Er2(C2O4)(HPO3)2·4H2O (space group P-1) was studied in r2SCAN, where its root-mean-square displacement of oxygen atoms along a at 298 K equals 0.137 Å, its r.m.s. amplitude of vibration of oxygen parallel to the b axis at 298 K equals 0.129 Å and its u_rms of O along c at 298 K equals 0.126 Å. orthorhombic YFeO3 (space group Pnma) was studied in r²SCAN+U, where its root-mean-square displacement of oxygen atoms along a at 298 K equals 0.073 Å, its r.m.s. amplitude of vibration of oxygen parallel to the b axis at 298 K equals 0.078 Å and its u_rms of O along c at 298 K equals 0.075 Å. ordered NiGe0.125Si0.875 (space group P-1) was studied in r2SCAN, where its root-mean-square displacement of silicon atoms along a at 298 K equals 0.070 Å, its r.m.s. amplitude of vibration of silicon parallel to the b axis at 298 K equals 0.071 Å and its u_rms of Si along c at 298 K equals 0.069 Å. La3Ga5SiO14 (space group P3) was studied in r2SCAN, where its u_rms of O along c at 298 K equals 0.102 Å and its 298 K rms displacement ⟨u_⊥c²⟩^(1/2) of oxygen atoms equals 0.110 Å. Na3AgO2 (space group Ibam) was studied in r2SCAN, where its root-mean-square displacement of oxygen atoms along a at 298 K equals 0.095 Å, its r.m.s. amplitude of vibration of oxygen parallel to the b axis at 298 K equals 0.095 Å and its u_rms of O along c at 298 K equals 0.103 Å. BiMg2MnO6 (space group R3) was studied in r²SCAN+U, where its u_rms of Bi along c at 298 K equals 0.066 Å, its 298 K rms displacement ⟨u_⊥c²⟩^(1/2) of bismuth atoms equals 0.062 Å, its u_rms of Mg along c at 298 K equals 0.075 Å, its 298 K rms displacement ⟨u_⊥c²⟩^(1/2) of magnesium atoms equals 0.070 Å, its u_rms of Mn along c at 298 K equals 0.057 Å and its 298 K rms displacement ⟨u_⊥c²⟩^(1/2) of manganese atoms equals 0.054 Å. Mg(ClO3)2·2H2O (space group P2_1/c) was studied in r²SCAN+rVV10, where its root-mean-square displacement of magnesium atoms along a at 298 K equals 0.121 Å, its r.m.s. amplitude of vibration of magnesium parallel to the b axis at 298 K equals 0.123 Å, its u_rms of Mg along c at 298 K equals 0.106 Å, its root-mean-square displacement of hydrogen atoms along a at 298 K equals 0.202 Å, its r.m.s. amplitude of vibration of hydrogen parallel to the b axis at 298 K equals 0.202 Å and its u_rms of H along c at 298 K equals 0.204 Å. Within r²SCAN+rVV10, Ba2SiS4 (space group Pnma) is found to have a root-mean-square displacement of barium atoms along a at 298 K of 0.110 Å, a r.m.s. amplitude of vibration of barium parallel to the b axis at 298 K of 0.125 Å, a u_rms of Ba along c at 298 K of 0.149 Å, a root-mean-square displacement of silicon atoms along a at 298 K of 0.094 Å, a r.m.s. amplitude of vibration of silicon parallel to the b axis at 298 K of 0.092 Å and a u_rms of Si along c at 298 K of 0.098 Å. Within r²SCAN+U, BiFeIn2O6 (space group R3) is found to have a u_rms of Bi along c at 298 K of 0.080 Å, a 298 K rms displacement ⟨u_⊥c²⟩^(1/2) of bismuth atoms of 0.076 Å, a u_rms of Fe along c at 298 K of 0.077 Å, a 298 K rms displacement ⟨u_⊥c²⟩^(1/2) of iron atoms of 0.069 Å, a u_rms of In along c at 298 K of 0.074 Å and a 298 K rms displacement ⟨u_⊥c²⟩^(1/2) of indium atoms of 0.068 Å. Within r2SCAN, BeIn2S4 (space group I-42m) is found to have a u_rms of Be along c at 298 K of 0.103 Å, a 298 K rms displacement ⟨u_⊥c²⟩^(1/2) of beryllium atoms of 0.113 Å, a u_rms of In along c at 298 K of 0.112 Å, a 298 K rms displacement ⟨u_⊥c²⟩^(1/2) of indium atoms of 0.098 Å, a u_rms of S along c at 298 K of 0.104 Å and a 298 K rms displacement ⟨u_⊥c²⟩^(1/2) of sulfur atoms of 0.105 Å. Within r2SCAN, Zn2ScSbO6 (space group R3) is found to have a u_rms of O along c at 298 K of 0.084 Å and a 298 K rms displacement ⟨u_⊥c²⟩^(1/2) of oxygen atoms of 0.074 Å. Within r2SCAN, PbGe(PO4)2 (space group C2/c) is found to have a root-mean-square displacement of phosphorus atoms along a at 298 K of 0.074 Å, a r.m.s. amplitude of vibration of phosphorus parallel to the b axis at 298 K of 0.061 Å, a u_rms of P along c at 298 K of 0.068 Å, a root-mean-square displacement of oxygen atoms along a at 298 K of 0.091 Å, a r.m.s. amplitude of vibration of oxygen parallel to the b axis at 298 K of 0.089 Å and a u_rms of O along c at 298 K of 0.092 Å.